DFT results

r2SCAN+rVV10 gives orthorhombic Ba4P (space group Fdd2, #43) a calculated VBM–CBM gap of 0.0 eV.
r2SCAN meta-GGA gives the fluorine-vacancy pair (F_O–V_Si) in orthorhombic Si2N2O (space group Cmc2_1, #36) (remark: the host may rearrange around F_O–v_Si(+1); v_Si can rearrange into a lower defect) a pairing energy for (F_O-V_Si) (q = +1) from F_O (q = +1) + V_Si (q = 0) (energy cost of separating the pair) of 3.39 eV.
r2SCAN+rVV10 gives triclinic V7S13 (space group P-1, #2) an exfoliation energy per unit area of 23.0 meV/Å^2.
r2SCAN meta-GGA gives the (100) surface of BeAl2O4 (space group Pnma) a specific surface energy of 2.2 J m⁻².
r2SCAN meta-GGA predicts that monoclinic BiPtF7 (space group P2_1/c, #14) has a calculated VBM–CBM gap of 2.6 eV.
r2SCAN with HSE06 band edges predicts that silicon replacing gallium in orthorhombic GaAl4P5 (space group Imm2, #44) has a transition level ε(0/+) measured from the VBM of 2.23 eV and a transition level ε(0/+) measured down from the CBM of 0.05 eV.
DFT (PBEsol) gives trigonal Ga6PAs4Sb (space group P3m1, #156) (remark: without LO-TO splitting) a highest-frequency Γ mode without LO–TO splitting of 343 cm^-1.
r2SCAN meta-GGA gives tetragonal ScTiAu4Ga2 (space group P4/mmm, #123) an electric field gradient V_zz at Sc of -0.05 ×10²¹ V/m², an EFG asymmetry (Sc) of 0.00, an abs(C_Q) for Sc of 0.245 MHz, a highest ν_NQR(Sc) of 0.052 MHz, an electric field gradient V_zz at Ti of 0.11 ×10²¹ V/m² and an EFG asymmetry (Ti) of 0.00.
r2SCAN meta-GGA predicts that tetragonal MgPt7Sb2P2 (space group I4/mmm, #139) has an electric field gradient V_zz at Mg of 0.14 ×10²¹ V/m², an EFG asymmetry (Mg) of 0.00, an abs(C_Q) for Mg of 0.656 MHz, a highest ν_NQR(Mg) of 0.197 MHz, an electric field gradient V_zz at Sb of -9.69 ×10²¹ V/m² and an EFG asymmetry (Sb) of 0.00.
PET-OMat-S (machine-learned potential) predicts that CuAl3 (space group P-3m1) has an E_form of 0.0 eV per atom.
r2SCAN meta-GGA predicts that V5MnRu6 (space group Cmmm) has a total magnetic moment per atom of 0.6 μB per atom.
r2SCAN meta-GGA gives the (001) surface of BaSi (space group Cmcm) (ending in half a plane of BaSi over BaSi) a vertical relaxation of surface barium (negative towards the centre of the slab) of 0.06 Å and a vertical relaxation of surface silicon (negative towards the centre of the slab) of -0.28 Å.